Computed values

Calculations on Ta3MoSe2 [P4mm] with r²SCAN+rVV10 yield a density of 11.78 g/cm³, a cohesive energy per atom of 6.48 eV/atom and a density of states at the Fermi energy of 0.65 per eV per atom.